| compound | space group | theory | electronic specific-heat coefficient γ [mJ/(mol K²)] |
|---|---|---|---|
| Rh6Cu3SnSi2 | Immm | PBEsol+DMFT | 12.41 |